Computed values

We ran PBEsol on Ge3Si (P3m1) and found that its unit cell volume is 87.84 Å³, its number of atoms in the cell is 4 and its volume per atom is 21.96 Å³.

When TiS2 (C2/m) is calculated with PBEsol, the cell volume V is 327.8 Å³ and the number of formula units Z is 6.

We ran vdW-DF3-opt2 on scandium sesquichloride (C2/m, No. 12) and found that its unit cell volume is 437.6 Å³, its number of atoms in the cell is 20 and its volume per atom is 21.88 Å³.

When PbKCsF6 (P3m1, No. 156) is calculated with HSE06, the cell volume V is 172.6 Å³, the number of atoms in the cell is 9 and the volume per atom is 19.18 Å³.

We ran r2SCAN on LiRb3S2 (P2_1/m, No. 11) and found that its unit cell volume is 368.9 Å³ and its number of formula units Z is 2.

When NiRh2Si (Fm-3m, No. 225) is calculated with r2SCAN, the unit cell volume (16 atoms) is 198.9 Å³.

We ran PBEsol on Al10RhTi5 (P4mm, No. 99) and found that its unit cell volume is 245.3 Å³ and its number of formula units Z is 1.

We ran r2SCAN on aluminium sulphide (I4_1md, No. 109) and found that its volume of the unit cell (Z = 4) is 478.9 Å³.

We ran SevenNet-0 (machine-learned potential) on NiNbGe (Pnma, No. 62) and found that its volume of the unit cell is 174.0 Å³, its number of atoms in the cell is 12 and its volume per atom is 14.50 Å³.

We ran PET-OMat-S (machine-learned potential) on Al5N2As3 (R3m, No. 160) and found that its volume of the conventional unit cell (hexagonal axes) is 533.0 Å³ and its number of atoms in the cell is 30.

We ran PBEsol on Cu2Sc3Mg3 (P-62m, No. 189) and found that its cell volume (Z = 1) is 156.9 Å³.

We ran HSE06 on Al4B2N2As3P (P1, No. 1) and found that its cell volume V (12 atoms) is 177.3 Å³ and its volume per atom is 14.78 Å³.

We ran r2SCAN on Zr2Ti3Ge4 (P21/c) and found that its unit cell volume is 307.2 Å³, its number of formula units Z is 2 and its volume per atom is 17.07 Å³.

We ran LDA on Zn2Cu2Ca (I4/mmm, No. 139) and found that its unit cell volume is 160.4 Å³, its number of formula units Z is 2 and its volume per atom is 16.04 Å³.

When MgNa2SbH (P4/mmm, No. 123) is calculated with PBEsol, the unit cell volume is 95.07 Å³ and the number of atoms in the cell is 5.

We ran PBE on ordered Si1.25Ge1.75N4 (P1, No. 1) and found that its unit cell volume is 331.6 Å³, its number of atoms in the cell is 28 and its volume per atom is 11.84 Å³.